First-principles data

We ran HSE06 on La2Pt4Zn3Ag in C222, no. 21 and found that its volume of the conventional unit cell (20 atoms) is 399.6 Å³.
When Sr3SiCl2 in Immm is calculated with r2SCAN+rVV10, the unit cell volume is 367.3 Å³ and the number of formula units Z is 2.
When Ag3Cl2F in I4/mmm, no. 139 is calculated with r²SCAN, the conventional cell volume (Z = 2) is 231.1 Å³ and the volume per atom is 19.26 Å³.
When HfWSi2C4 in P3m1, no. 156 is calculated with PET-OMat-S (machine-learned potential), the cell volume V is 99.82 Å³, the number of atoms in the cell is 8 and the volume per atom is 12.48 Å³.
We ran PBEsol on GeSi3 in P2/m, no. 10 and found that its cell volume is 164.9 Å³ and its number of formula units Z is 2.
When Ca3Ga2P4 in C2/c, no. 15 is calculated with r²SCAN, the unit cell volume is 802.1 Å³, the number of atoms in the cell is 36 and the volume per atom is 22.28 Å³.
When VCrB4 in Pmmm, no. 47 is calculated with TM (remark: doubtful), the unit cell volume is 45.77 Å³ and the number of atoms in the cell is 6.
We ran r²SCAN on Na2Cu2ZnTe3 in P63mc, no. 186 and found that its conventional cell volume (16 atoms) is 401.3 Å³.